At the MACE-MPA-0 (machine-learned potential) level, AlBNAs [P3m1] shows a unit cell volume of 50.90 Å³ and a number of atoms in the cell of 4.
At the r2SCAN meta-GGA level, Ni2Rh [I4/mmm] shows a unit cell volume of 71.04 Å³, a number of atoms in the cell of 6 and a volume per atom of 11.84 Å³.
At the optB86b-vdW level, LuOI [P4/nmm] shows a unit cell volume (Z = 2) of 136.1 Å³.
According to r2SCAN meta-GGA, GaAl4N5 [I4/m] has a unit cell volume of 169.4 Å³ and a number of formula units Z of 2.
At the r2SCAN meta-GGA level, Hf4NiIr [I422] shows a unit cell volume of 225.2 Å³ and a number of formula units Z of 2.
At the DFT (PBEsol) level, CsKAgSbCl6 [F-43m] shows a unit cell volume of 1167 Å³ and a number of atoms in the cell of 40.
At the DFT (PBEsol) level, CoCu3Al5 [I-4m2] shows a unit cell volume (Z = 2) of 270.1 Å³.
At the PBE+D3 level, NaB3O5 [P2_1/c] shows a unit cell volume of 1212 Å³ and a number of atoms in the cell of 108.
At the LAK level, LiAg2NbS4 [P-42m] shows a unit cell volume of 231.7 Å³ and a number of atoms in the cell of 8.
According to r²SCAN+rVV10, YBr2Cl [C2/m] has a unit cell volume (Z = 4) of 533.8 Å³.
At the vdW-DF2 level, Nb5Mo [P4/mmm] shows a unit cell volume (Z = 1) of 112.6 Å³.
According to r²SCAN+rVV10, Tl3PaPu2Se6 [C2/m] has a unit cell volume (Z = 2) of 719.8 Å³.
At the MS2 level, ScGaAl2N4 [P4mm] shows a unit cell volume of 75.90 Å³ and a number of atoms in the cell of 8.
At the DFT (PBEsol) level, Al2SSeTe [Cm] shows a unit cell volume of 258.8 Å³, a number of formula units Z of 2 and a volume per atom of 25.88 Å³.
According to r2SCAN meta-GGA, Co4Pt3Ni3 [P3m1] has a unit cell volume (Z = 1) of 124.6 Å³.
At the PET-OMAD-S (machine-learned potential) level, CaAs2 [P2_1/m] shows a unit cell volume (6 atoms) of 131.3 Å³ and a volume per atom of 21.89 Å³.
According to SevenNet-l3i5 (machine-learned potential), Sc3Hf2TaIr6 [Cmmm] has a unit cell volume of 415.2 Å³ and a number of atoms in the cell of 24.
According to r²SCAN+U, Ni4(AsO4)(PO4)F2 [P2_1/c] has a unit cell volume of 711.0 Å³ and a number of atoms in the cell of 64.
According to DFT-LDA, CaIrGe3 [I4mm] has a unit cell volume of 189.6 Å³, a number of atoms in the cell of 10 and a volume per atom of 18.96 Å³.
According to PBE+U, pyroxene-type FeGeO3 has a unit cell volume of 477.2 Å³ and a number of atoms in the cell of 40.
At the HSE06 hybrid DFT level, CaLiAs [I4/mmm] shows a unit cell volume (12 atoms) of 262.9 Å³.
At the r2SCAN meta-GGA level, KTlPb2Cl6 [R3] shows a unit cell volume (hexagonal axes, Z = 3) of 1005 Å³.
At the DFT-LDA level, Nb [Im-3m] shows a unit cell volume of 34.74 Å³ and a number of atoms in the cell of 2.
At the r2SCAN meta-GGA level, PbHg2STe2 [P3m1] shows a unit cell volume (Z = 1) of 202.6 Å³.
At the DFT (PBE) level, Pd2GeSi [P2_1/m] shows a unit cell volume (8 atoms) of 126.9 Å³.
At the r²SCAN+rVV10 level, PbBi2CdMn4Al2O16 [Pm] shows a unit cell volume (26 atoms) of 310.4 Å³.
According to r2SCAN meta-GGA, Rb6Na2Au4Bi3Sb [Cm] has a unit cell volume of 1159 Å³, a number of formula units Z of 2 and a volume per atom of 36.21 Å³.
At the r2SCAN meta-GGA level, KBa2IO6 [R-3] shows a unit cell volume (hexagonal axes) of 488.4 Å³ and a number of atoms in the cell of 30.
At the DFT (PBE) level, NiSbSe [P213] shows a unit cell volume of 230.6 Å³, a number of formula units Z of 4 and a volume per atom of 19.22 Å³.
According to PBE+D3(BJ), WMoSSe3 [Cm] has a unit cell volume of 461.8 Å³ and a number of atoms in the cell of 24.
According to r²SCAN+U, Li4CuP6O18 [P1] has a unit cell volume (29 atoms) of 390.9 Å³.
According to r2SCAN meta-GGA, BiInF6 [R-3] has a unit cell volume (hexagonal axes) of 406.6 Å³ and a number of formula units Z of 3.